Simulation summary

| Crystal | Space group | Theory | CIELAB lightness L* | Colour parameter a* | b* value | C* (CIELAB color) |
|---|---|---|---|---|---|---|
| monoclinic PdAl$_3$ | P2$_1$/m | r2SCAN | 84 | 1 | -1 | 1 |
| monoclinic HfZr$_2$TaN$_4$ | P2/m | r2SCAN | 96 | -1 | 6 | 6 |